1. Ba3Mg4Cd2Bi6 in C2/m: r2SCAN meta-GGA total magnetic moment per formula unit 0.00 μB
2. Si8Te7S in #160: r2SCAN+rVV10 net moment 0.00 μB/formula unit
3. RuTiBiO6 in #149: r2SCAN meta-GGA total spin moment 0.00 μB per formula unit
4. Al2Ni9Ge in #164: r2SCAN meta-GGA (remark: another spin order may be lower) net moment 2.16 μB/formula unit
5. HfAg2K2S4 in #21: r2SCAN+rVV10 magnetic moment 0.00 μB per formula unit
6. LaCuGa4Ge2 in P4/mmm: DFT (PBEsol) total spin moment 0.00 μB/formula unit
7. VCu3 in Pm-3m: HSE06 hybrid DFT (remark: another spin order may be lower) total magnetic moment per formula unit 3.91 μB
8. Ir2ThGe2 in #139: r2SCAN meta-GGA magnetic moment 0.00 μB/formula unit
9. AlCoTh in #12: r2SCAN meta-GGA magnetic moment 0.00 μB/formula unit
10. ZnFe2GeN4 in Pc: r2SCAN meta-GGA total magnetization per formula unit 0.00 μ_B
11. ReIn6O12 in #148: r2SCAN meta-GGA (remark: the magnetic order is undecided) total spin moment per formula unit 1.00 μB
12. HgMg11Ba in #12: r2SCAN+rVV10 net magnetic moment 0.00 μB per formula unit
13. In2PtCe in #63: DFT (PBEsol) magnetic moment 0.49 μB/formula unit
14. FeCeGe2 in #71: r2SCAN meta-GGA magnetic moment per formula unit 0.00 μB
15. Bi7Te in P-3m1: r2SCAN+rVV10 total spin moment per formula unit 0.00 μB
16. V6CoGa in F4132: r2SCAN meta-GGA (remark: the magnetic order is undecided) net magnetic moment 0.00 μB per formula unit
17. Al2Fe2LaB in #123: DFT (PBE) magnetic moment 0.00 μB/formula unit
18. ZnNi2MoP3 in #143: r2SCAN+rVV10 magnetic moment per formula unit 0.00 μB
19. Al2BiS4 in #126: r2SCAN+rVV10 total spin moment 0.00 μB per formula unit
20. Ca5Ge2S in #63: r2SCAN meta-GGA magnetic moment per formula unit 0.00 μB
21. Ta2Pb3S4 in #166: vdW-DF3-opt2 net moment per formula unit 0.00 μB
22. Al8CuCo5Ni2 in #38: BEEF-vdW (remark: another spin order may be lower) net magnetisation 2.28 μB per formula unit
23. Ti2MnZnO6 in #146: r2SCAN+U magnetic moment 0.00 μB per formula unit
24. Rh2Pt3CoFe2 in #25: DFT (PBEsol) (remark: another spin order may be lower) net magnetic moment 9.62 μB/formula unit
25. Pt3Si in #12: r2SCAN meta-GGA total spin moment 0.00 μB/formula unit
26. IrMn2P2 in #137: r2SCAN meta-GGA net magnetisation 0.00 μB per formula unit
27. Mn2(CN2)N in R-3m: r2SCAN meta-GGA total spin moment per formula unit 0.00 μB
28. PtCoIr2 in #160: HISS (remark: another spin order may be lower) magnetic moment per formula unit 2.66 μB
29. Mg3Cd(O2)F6 in R-3: r2SCAN+rVV10 total magnetization per formula unit 0.00 μ_B
30. TiLi3KS4 in #215: HSEsol net magnetic moment 0.00 μB/formula unit
31. Re3Pt12Ni in P4/mmm: MS-PBEl (remark: another spin order may be lower) total magnetic moment per formula unit 2.81 μB
32. BiLaNaSb3O11 in #195: r2SCAN meta-GGA total spin moment 0.00 μB/formula unit